Computed values

Compound	Space group	Functional	Result
Zr₃HfSe₇S	C2	GFN1-xTB (tight binding)	volume of the unit cell 622.4 Å³; number of formula units Z 2
ZrGeSb	P4/nmm	HISS	unit cell volume 124.2 Å³; number of atoms in the cell 6; volume per atom 20.70 Å³
NbNi5	Cmmm	mBEEF	cell volume V (Z = 2) 136.4 Å³; volume per atom 11.36 Å³
YNbN2	Pnma	r2SCAN	unit-cell volume (Z = 4) 201.4 Å³
Hg₆MgSe₅Te₂	R3m	PBEsol	unit cell volume (hexagonal axes, Z = 3) 1266 Å³
Rb2MoCl6	Fm-3m	PBE	unit cell volume 1082 Å³; number of formula units Z 4; volume per atom 30.06 Å³
zinc-blende Si₀.₅Ge₀.₅	F4̄3m	SCAN	unit cell volume 170.4 Å³; number of atoms in the cell 8; volume per atom 21.30 Å³
Pt₂Ta₃B₄	Immm	r2SCAN	unit cell volume 205.7 Å³; number of atoms in the cell 18; volume per atom 11.43 Å³
W₂HfO₈	Pma2	r2SCAN	conventional cell volume (Z = 4) 584.8 Å³; volume per atom 13.29 Å³
NiVSi	F4̄3m	LDA	unit cell volume 155.3 Å³; number of formula units Z 4; volume per atom 12.94 Å³
TaSeS	P3̄m1	r²SCAN+rVV10	unit cell volume 125.5 Å³; number of atoms in the cell 6
In₄AuCu₇	P2/m	PBEsol	volume of the unit cell 179.7 Å³; number of formula units Z 1
MgPtC₂N₂	P6₃/mmc	r2SCAN	unit cell volume 145.3 Å³; number of formula units Z 2; volume per atom 12.11 Å³
CsOCN	Ima2	r2SCAN	volume of the conventional unit cell 341.3 Å³; number of formula units Z 4
Co₈W	I4/mmm	r2SCAN	conventional cell volume (Z = 2) 203.3 Å³
Co₃La₂Si₂	P2₁/c	PBE	unit-cell volume 514.9 Å³; number of formula units Z 4
TaTi₂O₆	P4₂/mnm	r2SCAN	volume of the conventional unit cell 197.6 Å³; number of formula units Z 2
InLuO₃	P6₃cm	r²SCANh	conventional cell volume (30 atoms) 403.8 Å³; volume per atom 13.46 Å³
AlRhLi₂O₄	P3̄m1	PBEsol	cell volume (8 atoms) 85.71 Å³
VNbCa₃O₈	Cm	HSE06	cell volume V 364.4 Å³; number of formula units Z 2
B2 W₀.₅Mo₀.₅	-	PBE	volume of the unit cell (2 atoms) 31.91 Å³
Al₃GaIn₂YN₇	Cm	PET-MAD-S 1.6 (machine-learned potential)	cell volume 360.4 Å³; number of atoms in the cell 28
Al₃Ga₂InP₆	Cm	PBEsol	unit-cell volume 506.2 Å³; number of atoms in the cell 24
PdCo₄	Immm	MACE-MPA-0 (machine-learned potential)	volume of the conventional unit cell 119.8 Å³; number of atoms in the cell 10